Crystal; Space group; System; Functional; Remark; Sole stable charge state q [e]
diamond cubic silicon; -; complex of S on a lattice site and a native Si interstitial; HSE; "S_Si–Si_i(0) has rearranged away from the named sites; shallow levels aren't counted"; 0
InGaZnO4 (IGZO); P2/m; complex of a Hf-for-In substitution and a Hf-for-In substitution, ordered mixed crystal; HSE; shallow levels aren't counted; 2